Simulation summary

monoclinic Ca7Si3N2 [P2/m] by r2SCAN => interband imaginary permittivity ε″ at 3 eV 9.0, interband imaginary permittivity ε″ at 5 eV 5.8
trigonal ordered Mg0.25Cd0.75S [P3m1] by HSE06 => lowest optical phonon frequency at Γ (imaginary shown as negative) 37.55 cm-1
cubic trisodium phosphide (Na3P) [Fm-3m] by r2SCANh => E_f -0.42 eV atom⁻¹ [expt.: Na3P (Na3As type, P63/mmc): formation enthalpy = -32 kcal/mol]
6H-SiC(000-1) contacted by ZrAg by r2SCAN => specific interfacial energy 1.63 J/m2
tetragonal Ba2Pd4Ge3Sb [P-4m2] by r2SCAN => N(EF) with SOC 0.52 per eV per atom
hexagonal Sc3Ni2Ag3 [P-62m] by r2SCAN => principal EFG component Vzz at the Sc site 1.98 ×10²¹ V/m², asymmetry parameter η of the Sc EFG tensor 0.31, absolute value of the nuclear quadrupole coupling constant of scandium 10.5 MHz, highest-frequency Sc NQR line 2.23 MHz, principal EFG component Vzz at the Ni site 5.02 ×10²¹ V/m², asymmetry parameter η of the Ni EFG tensor 0.00
Ag0.5Na0.5NbO3/KNb0.25Ta0.75O3 on Ag0.5Na0.5NbO3(001) by a dielectric-dependent hybrid with spin–orbit coupling => valence band lineup (Ag0.5Na0.5NbO3 measured from KNb0.25Ta0.75O3) 0.877 eV, calculated Eg(Na0.5Ag0.5NbO3) 2.486 eV, calculated Eg(KTa0.75Nb0.25O3) 3.552 eV
trigonal ordered Cd0.5Zn0.5S [P3m1] by HSE06 => calculated Eg 2.32 eV